{"formula": "monoclinic YAu3Ga3", "sg": "#11", "xc": "r2SCAN meta-GGA", "elastic constant (C44) [GPa]": 30.7, "elastic constant (C55) [GPa]": 38.9, "elastic constant (C66) [GPa]": 28.3, "elastic constant (C15) [GPa]": -7.3, "elastic constant (C25) [GPa]": 5.3, "elastic constant (C35) [GPa]": -5.2}
{"formula": "Ba5InGa5", "sg": "P-6m2", "xc": "r2SCAN meta-GGA", "elastic constant (C11) [GPa]": 49.0, "elastic constant (C12) [GPa]": 8.8, "elastic constant (C13) [GPa]": 18.7, "elastic constant (C33) [GPa]": 55.7, "elastic constant (C44) [GPa]": 17.0}
{"formula": "monoclinic Y2Ag2Al3", "sg": "#12", "xc": "r2SCAN meta-GGA", "elastic constant (C44) [GPa]": 66.9, "elastic constant (C55) [GPa]": 44.5, "elastic constant (C66) [GPa]": 51.9, "elastic constant (C15) [GPa]": 2.2, "elastic constant (C25) [GPa]": -3.6, "elastic constant (C35) [GPa]": -2.7}
{"formula": "Lu3Ga5O12 garnet", "xc": "r2SCAN meta-GGA", "elastic constant (C11) [GPa]": 295, "elastic constant (C12) [GPa]": 126, "elastic constant (C44) [GPa]": 97.7}
{"formula": "NiPtCuGa", "sg": "Pmmm", "xc": "r2SCAN meta-GGA", "elastic constant (C44) [GPa]": 104, "elastic constant (C55) [GPa]": 91.5, "elastic constant (C66) [GPa]": 113}
{"formula": "CoGaCr4S8", "sg": "F-43m", "xc": "r2SCAN meta-GGA", "elastic constant (C11) [GPa]": 142, "elastic constant (C12) [GPa]": 71.5, "elastic constant (C44) [GPa]": 51.3}
{"formula": "monoclinic Mn(H2SO4)2(HSO4)2", "sg": "#14", "xc": "r2SCAN+U+rVV10", "elastic constant (C44) [GPa]": 12.3, "elastic constant (C55) [GPa]": 16.0, "elastic constant (C66) [GPa]": 24.8, "elastic constant (C15) [GPa]": -3.2, "elastic constant (C25) [GPa]": -2.8, "elastic constant (C35) [GPa]": 3.5}
{"formula": "CaAgSn2S4", "sg": "P2/m", "xc": "r2SCAN meta-GGA", "elastic constant (C11) [GPa]": 91.0, "elastic constant (C12) [GPa]": 39.2, "elastic constant (C13) [GPa]": 50.0, "elastic constant (C22) [GPa]": 104, "elastic constant (C23) [GPa]": 47.2, "elastic constant (C33) [GPa]": 97.3}
{"formula": "monoclinic NaInI4", "sg": "#14", "xc": "r2SCAN+rVV10", "elastic constant (C44) [GPa]": 5.3, "elastic constant (C55) [GPa]": 5.7, "elastic constant (C66) [GPa]": 4.9, "elastic constant (C15) [GPa]": 1.4, "elastic constant (C25) [GPa]": -0.3, "elastic constant (C35) [GPa]": 0.2}
{"formula": "tetragonal CaLaCuAl7", "sg": "#99", "xc": "r2SCAN meta-GGA", "elastic constant (C11) [GPa]": 119, "elastic constant (C12) [GPa]": 41.1, "elastic constant (C13) [GPa]": 55.0, "elastic constant (C33) [GPa]": 121, "elastic constant (C44) [GPa]": 50.4, "elastic constant (C66) [GPa]": 48.2}
{"formula": "orthorhombic Ca3Hg", "sg": "#62", "xc": "r2SCAN meta-GGA", "elastic constant (C44) [GPa]": 11.7, "elastic constant (C55) [GPa]": 14.9, "elastic constant (C66) [GPa]": 17.9}
{"formula": "monoclinic C10H12N4O", "sg": "#13", "xc": "r2SCAN+rVV10", "elastic constant (C44) [GPa]": 6.8, "elastic constant (C55) [GPa]": 3.1, "elastic constant (C66) [GPa]": 16.4, "elastic constant (C15) [GPa]": 0.9, "elastic constant (C25) [GPa]": 1.1, "elastic constant (C35) [GPa]": -1.5}
{"formula": "hexagonal ZrPdAs", "sg": "#189", "xc": "r2SCAN meta-GGA", "elastic constant (C11) [GPa]": 220, "elastic constant (C12) [GPa]": 119, "elastic constant (C13) [GPa]": 121, "elastic constant (C33) [GPa]": 215, "elastic constant (C44) [GPa]": 77.4}
{"formula": "orthorhombic BaAlSn3", "sg": "#63", "xc": "r2SCAN meta-GGA", "elastic constant (C44) [GPa]": 20.0, "elastic constant (C55) [GPa]": 12.9, "elastic constant (C66) [GPa]": 16.1}
{"formula": "monoclinic ZnNiGaO4", "sg": "#15", "xc": "r2SCAN+U", "elastic constant (C44) [GPa]": 101, "elastic constant (C55) [GPa]": 99.4, "elastic constant (C66) [GPa]": 115, "elastic constant (C15) [GPa]": -5.4, "elastic constant (C25) [GPa]": 4.9, "elastic constant (C35) [GPa]": -4.4}
{"formula": "cubic Ba4AgSb3O12", "sg": "#229", "xc": "r2SCAN meta-GGA", "elastic constant (C11) [GPa]": 222, "elastic constant (C12) [GPa]": 81.8, "elastic constant (C44) [GPa]": 60.9}